* Y₈Si₃PTe₄ (space group R3̄m, No. 166): r2SCAN+rVV10 electrons per atom (filled shells, Y 4d) 2.0, electrons per atom (filled shells, Si 3p) 3.3, band centre from the Fermi level (filled shells, Si 3p) -1.65 eV, electrons per atom (filled shells, P 3p) 4.0, band centre from the Fermi level (filled shells, P 3p) -3.00 eV, electrons per atom (filled shells, Te 5s) 1.6
* MgV4O10 (space group P-1): r2SCAN+U electrons per atom (filled shells, V 3d) 2.9, band centre from the valence band top (filled shells, V 3d) -4.17 eV, electrons per atom (filled shells, O 2p) 4.8, band centre from the valence band top (filled shells, O 2p) -3.66 eV
* AgAu₆Sn (space group P6̄m2, No. 187): r²SCAN electrons per atom (filled shells, Sn 5p) 2.9, band centre from the Fermi level (filled shells, Sn 5p) -4.46 eV
* KBeInF₆ (space group P2₁/m, No. 11): r²SCAN electrons per atom (filled shells, F 2p) 5.6, band centre from the valence band top (filled shells, F 2p) -1.39 eV
* Ca₂NiRh₄Sb₃ (space group P4̄m2, No. 115): r²SCAN electrons per atom (filled shells, Sb 5p) 3.6, band centre from the Fermi level (filled shells, Sb 5p) -4.01 eV
* CaLaAgS₃ (space group Cmcm, No. 63): r²SCAN electrons per atom (filled shells, Ag 4d) 9.8, band centre from the valence band top (filled shells, Ag 4d) -3.78 eV, electrons per atom (filled shells, La 5d) 1.9, electrons per atom (filled shells, La 4f) 0.2, band centre from the valence band top (filled shells, La 4f) -1.28 eV, electrons per atom (filled shells, S 3p) 5.0
* Ag₃Au₂Ga₃ (space group Cmcm, No. 63): r²SCAN electrons per atom (filled shells, Ga 4p) 2.3, band centre from the Fermi level (filled shells, Ga 4p) -3.96 eV
* Sr₄AsPCl₂ (space group P2/m, No. 10): r2SCAN+rVV10 electrons per atom (filled shells, As 4s) 1.8, band centre from the valence band top (filled shells, As 4s) -8.77 eV, electrons per atom (filled shells, As 4p) 5.0, band centre from the valence band top (filled shells, As 4p) -0.66 eV, electrons per atom (filled shells, P 3p) 5.0, band centre from the valence band top (filled shells, P 3p) -0.74 eV
* C₆H₁₆Ag₂Br₄N₂ (space group P2₁/c, No. 14): r2SCAN+rVV10 electrons per atom (filled shells, H 1s) 0.6, band centre from the valence band top (filled shells, H 1s) -5.97 eV, electrons per atom (filled shells, Br 4p) 5.6, band centre from the valence band top (filled shells, Br 4p) -1.80 eV
* BaSrCaMoO6 (space group F-43m): r²SCAN electrons per atom (filled shells, Ba 5p) 5.9, band centre from the valence band top (filled shells, Ba 5p) -10.74 eV, electrons per atom (filled shells, Mo 4d) 3.3, band centre from the valence band top (filled shells, Mo 4d) -4.05 eV, electrons per atom (filled shells, O 2p) 5.1, band centre from the valence band top (filled shells, O 2p) -1.83 eV
* Ca₂CuO₂Br₂ (space group I4/mmm, No. 139): r2SCAN+U+rVV10 electrons per atom (filled shells, Cu 3d) 9.2, band centre from the valence band top (filled shells, Cu 3d) -3.66 eV, electrons per atom (filled shells, O 2p) 5.3, band centre from the valence band top (filled shells, O 2p) -2.76 eV, electrons per atom (filled shells, Br 4p) 5.7, band centre from the valence band top (filled shells, Br 4p) -2.40 eV
* PdAsTe4 (space group P2/m): r2SCAN+rVV10 electrons per atom (filled shells, Pd 4d) 9.1, band centre from the Fermi level (filled shells, Pd 4d) -3.85 eV, electrons per atom (filled shells, As 4s) 1.8, band centre from the Fermi level (filled shells, As 4s) -10.95 eV, electrons per atom (filled shells, As 4p) 3.1, band centre from the Fermi level (filled shells, As 4p) -4.35 eV
* C13H13BrO3 (space group Cc): r2SCAN+rVV10 electrons per atom (filled shells, Br 4p) 5.0, band centre from the valence band top (filled shells, Br 4p) -2.35 eV
* Y₃RuIn (space group Fmmm, No. 69): r²SCAN electrons per atom (filled shells, Y 4d) 2.0, band centre from the Fermi level (filled shells, Y 4d) -1.77 eV, electrons per atom (filled shells, Ru 4d) 7.5, band centre from the Fermi level (filled shells, Ru 4d) -1.98 eV, electrons per atom (filled shells, In 5s) 1.2, band centre from the Fermi level (filled shells, In 5s) -5.83 eV
* PbSnTe₂ (space group R3m, No. 160): r2SCAN+rVV10 electrons per atom (filled shells, Pb 6s) 1.9, band centre from the valence band top (filled shells, Pb 6s) -8.25 eV, electrons per atom (filled shells, Pb 6p) 1.9, electrons per atom (filled shells, Sn 5s) 1.9, band centre from the valence band top (filled shells, Sn 5s) -6.23 eV, electrons per atom (filled shells, Sn 5p) 2.0
* LaY₂In₂ (space group P1̄, No. 2): r²SCAN electrons per atom (filled shells, La 5d) 2.2, band centre from the Fermi level (filled shells, La 5d) -1.43 eV, electrons per atom (filled shells, La 4f) 0.1, band centre from the Fermi level (filled shells, La 4f) -0.96 eV, electrons per atom (filled shells, Y 4d) 2.0, band centre from the Fermi level (filled shells, Y 4d) -1.29 eV